DFT results

Al3Sc with 6% Hf for Sc / VASP (PBEsol), unrelaxed / antiphase boundary energy on the slip plane 703 mJ/m² / cross-slip plane antiphase boundary energy 534 mJ/m² / lattice parameter change on solute addition -0.176 %
cubic Ag3Al (space group Pm-3m, no. 221) / PBEsol (remark: doubtful) / elastic Debye temperature θD 256.8 K
cubic SrCl2 / HSE06@PBE / calculated minimum direct band gap 6.843 eV; vs experimental value: band gap 7.5 eV
trigonal NiLi2N (space group P-3m1, no. 164) / PBEsol / electron-phonon resistivity at 300 K along the direction of highest conductivity 1.53 micro-ohm cm / resistivity anisotropy ρ_max/ρ_min 18.74 / Ziman resistivity ρe-ph at T = 77 K 0.47 micro-ohm cm / phonon-limited TCR at 300 K 0.43 % per K / τ_Drude(300 K) 49.5 fs / DFT-PBEsol intraband plasma frequency 4.89 eV
monoclinic CaO2H2 (space group P2_1/c, no. 14) / the Bethe-Salpeter equation (on r2SCAN's bands) / BSE-calculated electron–hole binding energy of the lowest-lying spin-singlet exciton 0.732 eV / E(first bright exciton) − E(S1) 0.000 meV / offset above S1 of the lowest singlet exciton that is not optically dark 0.000 meV / total oscillator strength of the lowest bright exciton 1.24 per nm³ / lowest bright exciton oscillator strength for optimally polarised light 3.7 per nm³ / E(S1) − E(T1) 145.1 meV
antifluorite Rb2O (space group Fm-3m) / PBEsol (remark: without LO-TO splitting) / highest optical phonon frequency at Γ 175 cm^-1
AlB2-type ScB2 / r2SCAN / electrical resistivity at 300 K 8.8 micro-ohm cm; vs experimental value: resistivity 55 μΩ cm
rhombohedral Mg4P2Te (space group R-3m, no. 166) / r2SCAN+rVV10 / ΔHf -0.70 eV/atom